Task: estimate the HSE12s result for MgMnSTe (Pmc21) (remark: another spin order may be lower).
Answer: total magnetic moment 5.0 μB/formula unit

Q: What does r2SCAN give for Co4NiCd5 (P4/mmm, tetragonal) (remark: the magnetic order is undecided)?
A: The total magnetic moment is 0.00 μB per formula unit.